Simulation summary

Formula & Symmetry & System & Functional & Result & measured \\
\hline
hexagonal Mg$_3$ZnAl$_3$Ge$_2$ & P$\bar{6}$2m, no. 189 & - & DFT (r2SCAN) & elastic tensor component C$_{11}$ 137 GPa; elastic tensor component C$_{12}$ 54.1 GPa; elastic tensor component C$_{13}$ 30.6 GPa; elastic tensor component C$_{33}$ 145 GPa; elastic tensor component C$_{44}$ 25.7 GPa & - \\
Sn2GeC5 & Imm2 & - & rMS-RPBEl & calculated bandgap 0.00 eV & - \\
orthorhombic Zr$_6$C$_4$Sb & Cmcm, no. 63 & - & DFT (r2SCAN) & CIELAB lightness L* 72; a* value -1; b* value 1; C*$_{ab}$ 1 & - \\
Ce2 Se5 U1 & Pnma & - & r²SCAN+rVV10 & V/N 25.9 Å3/atom & - \\
cubic AlP(110) on a cubic BN(110) substrate & - & - & r²SCAN+rVV10 & interface separation energy 0.53 J/m^2; shortest interatomic distance across the interface 2.00 Å; interface dipole -0.17 eV & - \\
InAs3O9 & P-1 & - & DFT (r2SCAN) & self-trapped hole level depth 2.44 eV; self-trapping energy of the hole polaron 1.03 eV & - \\
trigonal NiPtCrO$_6$ & P$\bar{3}$1c, no. 163 & - & r²SCAN+U & local magnetic moment on Ni 1.77 μ_B; local magnetic moment on Pt 0.30 μ_B; local magnetic moment on Cr -1.75 μ_B; local magnetic moment on O 0.31 μ_B & - \\
Li2O & P42/mnm & -3.6% biaxial strain in the (110) plane & PBE0 & calculated bandgap 5.74 eV & unstrained Li2O (Fm-3m): band gap = 8.0 eV (single crystal) \\
trigonal BaZnSbH & P3m1, no. 156 & - & DFT (r2SCAN) & density-of-states mass of conduction electrons 0.26 m_e; effective density of states at the conduction band edge at room temperature 3.3e+18 cm^-3; energy of the next conduction band above the lowest one 1.83 eV; effective mass of holes 0.40 m_e; density of states effective mass of holes 0.75 m_e; effective density of states in the valence band at room temperature 1.6e+19 cm^-3 & - \\
tetragonal Nb$_4$CoGe & P4/mcc, no. 124 & - & DFT (r2SCAN) & CIELAB lightness L* 80; a* value 1; b* value 2; C*$_{ab}$ 2 & - \\
BaGe2Te4 & I4/m & - & r²SCAN+rVV10 & EFG V$_{zz}$ (Ba) 12.6 ×10²¹ V/m²; asymmetry parameter of the electric field gradient at Ba 0.00; abs(C$_Q$) for Ba 71.9 MHz; max. NQR freq. (Ba) 35.9 MHz; EFG V$_{zz}$ (Ge) -0.92 ×10²¹ V/m²; asymmetry parameter of the electric field gradient at Ge 0.00 & - \\
tetragonal Sc$_4$Mg$_3$Zn & P4/mmm, no. 123 & - & DFT (r2SCAN) & bulk modulus B 56 GPa & - \\
HgMoO4 & C2/c & - & r²SCAN+D3(BJ) & largest normal-mode wavenumber at the simulation cell's Brillouin-zone center 930.5 cm-1 & - \\
chalcopyrite CdSiAs$_2$ & - & - & r²SCAN+rVV10, without spin-orbit coupling, over all directions & effective mass of electrons 0.09 m_e & - \\
orthorhombic BaCu$_2$Si & Pmmn, no. 59 & - & DFT (r2SCAN) & product of resistivity and electron mean free path along the least favourable axis 59.4 ×10⁻¹⁶ Ω m² & - \\
orthorhombic MnCo$_2$B$_4$ & Immm, no. 71 & all spins aligned parallel & HISS & maximum atom-resolved spin moment 2.958 μ_B & - \\
Na3MoO4Cl & P4/nmm & - & hybrid DFT (HSE06) & calculated bandgap 6.07 eV & - \\
triclinic AgMgF$_6$ & P$\bar{1}$, no. 2 & 300 K & DFT (r2SCAN) & 50% quantile of the κ$_L$-weighted phonon frequency distribution 64 cm-1; 90% quantile of the κ$_L$-weighted phonon frequency distribution 186 cm-1 & - \\
monoclinic Fr$_3$Rb$_2$AtO$_6$ & C2/m, no. 12 & - & hybrid DFT (HSE06) & calculated bandgap 2.38 eV & - \\
KSr2PuO5 & Immm & - & DFT (r2SCAN) & energy above the ground-state hull 44 meV/atom; cohesion energy 5.30 eV atom⁻¹; density 5.65 g/cm3; SOC-corrected formation energy -2.904 eV atom⁻¹ & - \\
trigonal Ca$_2$PbCl$_6$ & P$\bar{3}$1m, no. 162 & ε$_{biax}$ = +1.5% in the (0001) plane & r²SCAN+D3(BJ) & calculated bandgap 4.39 eV & - \\
cubic Sc$_3$AuC & Pm$\bar{3}$m, no. 221 & - & DFT (r2SCAN) & total spin moment (SOC included) 1.13 μB per formula unit & - \\
orthorhombic LiCa$_2$Si$_3$ & Pnnm, no. 58 & - & DFT (r2SCAN) & bulk modulus B 52 GPa & - \\
CrW3O12 & P1 & holes & HSE06+SOC & Seebeck coefficient at 900 K and a carrier concentration of 1e+18 cm⁻³ 858 uV/K; Seebeck coefficient at 900 K and a carrier concentration of 1e+19 cm⁻³ 660 uV/K; Seebeck coefficient at 900 K and a carrier concentration of 1e+20 cm⁻³ 462 uV/K; Seebeck coefficient at 900 K and a carrier concentration of 1e+21 cm⁻³ 266 uV/K & - \\